Pt2IrO6 (Pmn21) by r2SCAN -> maximum local magnetic moment 0.23 μ_B, μ_0M_s 0.00 T, unsigned degree of spin polarisation at E_F 0.00 %, energy of the lowest non-ferromagnetic order relative to the ferromagnetic state -4 meV per magnetic atom
hollandite-type KIr4O8 (C2/m, monoclinic) by r2SCAN -> elastic constant C46 1.4 GPa
Gd2W2O9 (P-1) by r2SCAN -> Gd 5d orbital occupancy per atom 1.1, mean energy of the filled gadolinium 5d states measured from the valence band edge -2.98 eV, Gd 4f orbital occupancy per atom 7.1, mean energy of the filled gadolinium 4f states measured from the valence band edge -2.59 eV, W 5d orbital occupancy per atom 3.1, mean energy of the filled tungsten 5d states measured from the valence band edge -4.26 eV
NaTlCd2Br6 (C2/c, monoclinic) by r2SCAN+rVV10 -> average QTAIM charge of Na 0.88 e, average QTAIM charge of Tl 0.69 e, average QTAIM charge of Cd 1.04 e, average QTAIM charge of Br -0.61 e
Pd5Zn (Cmmm) by r2SCAN -> unscreened Drude plasma frequency ħω_p 5.21 eV, lowest principal unscreened plasma frequency 4.57 eV, localized surface plasmon resonance quality factor −ε_1/ε_2 at 633 nm 0.74, solar-weighted absorptance of an optically thick sample 29 %, visible light transmittance of a 10 nm film 24 %, hyperbolic spectral bandwidth Δ(ħω) 0.00 eV
Nb2CSSe (P3m1, trigonal), nitrogen dopant on a carbon site (NC), 1/7 substitution by rVV10 -> ΔE_sub -0.8 eV
BiTi4S8 (C2, monoclinic) by r2SCAN -> hole effective mass m_h* at 6° from [100] 1.0 mₑ, m_h* (6° from c*) 2.4 mₑ, hole effective mass along b 4.3 mₑ
MoNbC2 (P-6m2, hexagonal), at 5 GPa by HSE06 -> calculated band gap 0.0 eV
Sr2PdLiAs2 (P-6m2, hexagonal), +1% strain applied along the [010] axis by revTPSS -> density of states within about 0.2 eV of the Fermi energy 0.522 states/eV per atom
Na2Se2O7 (P-1), at 300 K by r2SCAN -> cutoff frequency for 50% of the phonon heat transport 40 cm⁻¹
Cr2GaC (chromium gallium carbide) (P63/mmc, hexagonal), dilute Cu solute by r2SCAN (remark: it replaces Ga) -> E_sol at the solubility limit 0.56 eV, volume difference relative to the pure host -0.1 Å³ per solute atom
Sr2TeS (R-3m, rhombohedral), electrons by r2SCAN with spin–orbit coupling -> max. power factor/τ (T = 300 K) 10 ×10¹⁰ W/(m K² s), max. power factor/τ (T = 600 K) 28 ×10¹⁰ W/(m K² s), max. power factor/τ (T = 900 K) 51 ×10¹⁰ W/(m K² s)
Na3SbO4 (sodium orthoantimonate) (P2/c, monoclinic), (021) surface by r2SCAN -> surface energy σ 0.8 J/m^2
γ-Y2Si2O7 (P21/c), As on Si's site by r2SCAN with HSE06 band edges -> photoluminescence linewidth at room temperature for recombination of a valence-band hole with the defect in charge state -1 0.80 eV
LiCa2InGe2 (Pnma), (101) surface, ending in Li over LiGe by r2SCAN -> vacuum work function 3.5 eV
TiN(001) coating on Y2O3(110) by r2SCAN+rVV10 (remark: this method failed a lab check: a work of adhesion's change between two substrates) -> ideal work of separation (W_sep) 1.17 J/m^2, work of adhesion W_ad (at most 2γ_metal) 1.17 J/m^2, equilibrium contact angle 110 degrees
SrFe(AsO4)2 (C2/m, monoclinic) by r2SCAN+U -> paramagnetic Curie temperature θ_p -44 K
(20-1) LuYVMnC3 surface (Cm, monoclinic) by r2SCAN -> surface energy σ 2.1 J/m^2
RbLaMo2O8 (P4/nnc) by r2SCAN -> K/μ 1.62, longitudinal elastic wave velocity (v_l) 4.20 km s⁻¹, S-wave velocity V_S 2.44 km s⁻¹, average sound velocity 2.71 km s⁻¹, Θ_D 317 K, κ_min 0.78 W m⁻¹ K⁻¹
Ca3Fe3SbSi2O14 (P321, trigonal) by r2SCAN+U shifted to the HSE06 gap -> n_o(589 nm) 1.86, c-axis refractive index at 589 nm 1.90
amorphous K2O-doped SiO2 (6.4 mol% K2O) by r2SCAN+rVV10 (remark: a learned potential made the glass; the cells have voids) -> isochoric specific heat capacity from harmonic phonons at 500 K 0.950 J/g·K, isochoric specific heat capacity from harmonic phonons at 600 K 1.01 J/g·K
CoNiPd6 (P4/mmm) by r2SCAN with spin–orbit coupling -> net spin magnetization 0.53 T
GdVO2(SeO3)2 (P21/m) by r2SCAN -> μ_0M_s 0.51 T
Sr4AuO6 (R-3c, rhombohedral) by r2SCAN -> μ_0M_s 0.069 T